DFT results

* La5AsP4 (Immm): HSE06 computed Eg^dir 0.45 eV, computed Eg (with SOC) 0.00 eV
* HgAl2Sb2O7 (R32): HSE06 computed Eg^dir 3.74 eV
* C6H8CdN10S2 (P21/c): HSE06 computed Eg^dir 5.37 eV, computed Eg (with SOC) 5.35 eV
* C5H4O3N2 (Cmc21): HSE06 computed Eg^dir 4.54 eV, computed Eg (with SOC) 4.08 eV
* SrCu7F12 (Im-3): HSE06 computed Eg^dir 0.22 eV
* VO2 (vanadium dioxide) (C2/m): HSE06 computed Eg^dir 2.61 eV
* SrBiO2(NO3) (Cm): HSE06 computed Eg^dir 3.51 eV, computed Eg (with SOC) 3.27 eV, computed lowest direct bandgap including spin-orbit interaction 3.50 eV
* AgBi3Se5 (C2/m): r2SCAN+rVV10 computed Eg^dir 0.54 eV, computed Eg (with SOC) 0.15 eV